Formula & Symmetry & Theory & Distance to the convex hull [meV/atom] & Cohesive energy [eV atom⁻¹] & N(E$_F$) [per eV per atom] & Unenhanced Sommerfeld coefficient γ [mJ/(mol K²)] & Crystal density [g/cm3] & Formation energy with SOC [eV atom⁻¹] \\
\hline
Ba3 La1 Te6 Y2 & C2/m & r²SCAN+rVV10 & 30 & 4.74 & 0.48 & 13.7 & 5.79 & -1.852 \\